DFT results

Task: estimate the PBEsol result for orthorhombic Ti2ZrVN2 (space group Amm2, #38).
Answer: volume of the conventional unit cell (Z = 2) 149.7 Å³

Q: What does MACE-MPA-0 (machine-learned potential) give for NbMo (space group Imma)?
A: The volume of the conventional unit cell is 134.2 Å³ and the number of atoms in the cell is 8.

Q: What does LDA give for cubic SiSe2 (space group Pa-3, #205)?
A: The volume of the conventional unit cell is 227.0 Å³ and the number of formula units Z is 4.

Task: estimate the r2SCAN result for tetragonal Ru2WTi3 (space group P4/mmm, #123).
Answer: volume of the conventional unit cell (Z = 1) 89.38 Å³

Q: What does SevenNet-0 (machine-learned potential) give for tetragonal Cr4W4Ta (space group I4/mmm, #139)?
A: The volume of the conventional unit cell (18 atoms) is 258.2 Å³.

Task: estimate the PBEsol result for trigonal Sr2BaO3 (space group P-3m1, #164).
Answer: volume of the conventional unit cell 108.2 Å³ and number of formula units Z 1

Task: estimate the PET-MAD-S 1.6 (machine-learned potential) result for orthorhombic K2BrClF2 (space group Fmm2, #42).
Answer: volume of the conventional unit cell 552.2 Å³, number of atoms in the cell 24 and volume per atom 23.01 Å³

Q: What does r2SCAN+rVV10 give for Co2Si-type Sr2Ge?
A: The volume of the conventional unit cell (12 atoms) is 397.6 Å³ and the volume per atom is 33.13 Å³.